Computed values

| Crystal | Symmetry | Case | Method | Remark | Result |
|---|---|---|---|---|---|
| Mg6GeO8 | Fm-3m | temperature: 300 | Boltzmann equation in PET-MAD, on a structure that the potential relaxed and DFT didn't | - | average lattice thermal conductivity at 300 K from the Boltzmann transport equation with a machine-learned potential 15.20 W/mK; highest principal lattice thermal conductivity at 300 K from the Peierls–Boltzmann equation with a machine-learned force field 15.20 W/mK; lowest directional lattice thermal conductivity at 300 K from the Boltzmann transport equation with a machine-learning interatomic potential 15.20 W/mK; anisotropy factor κ_lat(max)/κ_lat(min) at T = 300 K from the BTE with MLIP force constants 1.00; average lattice thermal conductivity without isotope scattering at 300 K from the Boltzmann transport equation with a machine-learned interatomic potential 15.68 W/mK; average fractional linewidth Γ/ω at T = 300 K from the phonon BTE with an ML potential 1.08 % |
| InGaO3 | P63/mmc | temperature: 300 | Boltzmann equation in PET-MAD, on a structure that the potential relaxed and DFT didn't | - | average lattice thermal conductivity at 300 K from the Boltzmann transport equation with a machine-learned potential 22.70 W/mK; highest principal lattice thermal conductivity at 300 K from the Peierls–Boltzmann equation with a machine-learned force field 24.80 W/mK; lowest directional lattice thermal conductivity at 300 K from the Boltzmann transport equation with a machine-learning interatomic potential 18.49 W/mK; anisotropy factor κ_lat(max)/κ_lat(min) at T = 300 K from the BTE with MLIP force constants 1.34; average lattice thermal conductivity without isotope scattering at 300 K from the Boltzmann transport equation with a machine-learned interatomic potential 22.84 W/mK; average fractional linewidth Γ/ω at T = 300 K from the phonon BTE with an ML potential 1.50 % |
| MgZnS2 | P3m1 | temperature: 300 | Boltzmann equation in PET-MAD, on a structure that the potential relaxed and DFT didn't | - | average lattice thermal conductivity at 300 K from the Boltzmann transport equation with a machine-learned potential 17.92 W/mK; highest principal lattice thermal conductivity at 300 K from the Peierls–Boltzmann equation with a machine-learned force field 19.01 W/mK; lowest directional lattice thermal conductivity at 300 K from the Boltzmann transport equation with a machine-learning interatomic potential 15.73 W/mK; anisotropy factor κ_lat(max)/κ_lat(min) at T = 300 K from the BTE with MLIP force constants 1.21; average lattice thermal conductivity without isotope scattering at 300 K from the Boltzmann transport equation with a machine-learned interatomic potential 18.79 W/mK; average fractional linewidth Γ/ω at T = 300 K from the phonon BTE with an ML potential 1.05 % |
| Ta2VO6 | P4_2/mnm | temperature: 300, grain: 50 | Boltzmann equation in PET-OMat, on a structure that the potential relaxed and DFT didn't | without scattering by spins | average lattice thermal conductivity at 300 K from the Boltzmann transport equation with a machine-learned potential 7.92 W/mK; highest principal lattice thermal conductivity at 300 K from the Peierls–Boltzmann equation with a machine-learned force field 8.47 W/mK; lowest directional lattice thermal conductivity at 300 K from the Boltzmann transport equation with a machine-learning interatomic potential 6.83 W/mK; anisotropy factor κ_lat(max)/κ_lat(min) at T = 300 K from the BTE with MLIP force constants 1.24; average lattice thermal conductivity without isotope scattering at 300 K from the Boltzmann transport equation with a machine-learned interatomic potential 7.92 W/mK; lattice thermal conductivity along the a axis at 300 K from the Boltzmann transport equation with a machine learning interatomic potential 8.47 W/mK |
| cadmium silicon arsenide | I-42d | temperature: 300 | Boltzmann equation in PET-MAD, on a structure that the potential relaxed and DFT didn't | - | average lattice thermal conductivity at 300 K from the Boltzmann transport equation with a machine-learned potential 8.79 W/mK; highest principal lattice thermal conductivity at 300 K from the Peierls–Boltzmann equation with a machine-learned force field 8.96 W/mK; lowest directional lattice thermal conductivity at 300 K from the Boltzmann transport equation with a machine-learning interatomic potential 8.45 W/mK; anisotropy factor κ_lat(max)/κ_lat(min) at T = 300 K from the BTE with MLIP force constants 1.06; average lattice thermal conductivity without isotope scattering at 300 K from the Boltzmann transport equation with a machine-learned interatomic potential 8.93 W/mK; average fractional linewidth Γ/ω at T = 300 K from the phonon BTE with an ML potential 0.90 % |
| CaMnAl2O6 | C2/m | temperature: 300 | Boltzmann equation in PET-MAD, on a structure that the potential relaxed and DFT didn't | - | average lattice thermal conductivity at 300 K from the Boltzmann transport equation with a machine-learned potential 9.28 W/mK; highest principal lattice thermal conductivity at 300 K from the Peierls–Boltzmann equation with a machine-learned force field 11.20 W/mK; lowest directional lattice thermal conductivity at 300 K from the Boltzmann transport equation with a machine-learning interatomic potential 5.87 W/mK; anisotropy factor κ_lat(max)/κ_lat(min) at T = 300 K from the BTE with MLIP force constants 1.91; average lattice thermal conductivity without isotope scattering at 300 K from the Boltzmann transport equation with a machine-learned interatomic potential 9.33 W/mK; average fractional linewidth Γ/ω at T = 300 K from the phonon BTE with an ML potential 1.89 % |
| RuBeSi | P3_212 | temperature: 300 | Boltzmann equation in PET-MAD, on a structure that the potential relaxed and DFT didn't | - | average lattice thermal conductivity at 300 K from the Boltzmann transport equation with a machine-learned potential 16.56 W/mK; highest principal lattice thermal conductivity at 300 K from the Peierls–Boltzmann equation with a machine-learned force field 17.48 W/mK; lowest directional lattice thermal conductivity at 300 K from the Boltzmann transport equation with a machine-learning interatomic potential 16.11 W/mK; anisotropy factor κ_lat(max)/κ_lat(min) at T = 300 K from the BTE with MLIP force constants 1.08; average lattice thermal conductivity without isotope scattering at 300 K from the Boltzmann transport equation with a machine-learned interatomic potential 17.33 W/mK; average fractional linewidth Γ/ω at T = 300 K from the phonon BTE with an ML potential 0.82 % |